Simulation summary

monoclinic As6Ca3Ce2Th in C2/m by r²SCAN + spin-orbit coupling -> valence-band ΔSO 0.089 eV, VB spin splitting 0.00 meV, valence-band spin-splitting coefficient α 0.00 eV Å, SOC-induced conduction-band spin splitting 0.00 meV, spin-splitting parameter α of the conduction band 0.00 eV Å
rhombohedral Ca7Cl12Se in R-3 by r²SCAN + spin-orbit coupling -> valence-band ΔSO 0.26 eV, VB spin splitting 0.00 meV, valence-band spin-splitting coefficient α 0.00 eV Å, SOC-induced conduction-band spin splitting 0.00 meV, spin-splitting parameter α of the conduction band 0.00 eV Å
tetragonal Na2PRbSe4 in P-42_1c by r²SCAN + spin-orbit coupling -> valence-band ΔSO 0.19 eV, VB spin splitting 6 meV, valence-band spin-splitting coefficient α 0.12 eV Å, SOC-induced conduction-band spin splitting 0.00 meV
Th6IrCl15 in Im-3m by r²SCAN + spin-orbit coupling -> valence-band ΔSO 0.11 eV, VB spin splitting 0.00 meV, valence-band spin-splitting coefficient α 0.00 eV Å, SOC-induced conduction-band spin splitting 0.00 meV, spin-splitting parameter α of the conduction band 0.00 eV Å
cubic B6Mg4O12S in I-43m by r²SCAN + spin-orbit coupling -> valence-band ΔSO 0.037 eV, VB spin splitting 0.00 meV, SOC-induced conduction-band spin splitting 0.00 meV
SbH in C2/m by r²SCAN + spin-orbit coupling -> valence-band ΔSO 0.74 eV, VB spin splitting 0.00 meV, valence-band spin-splitting coefficient α 0.00 eV Å, SOC-induced conduction-band spin splitting 0.00 meV, spin-splitting parameter α of the conduction band 0.00 eV Å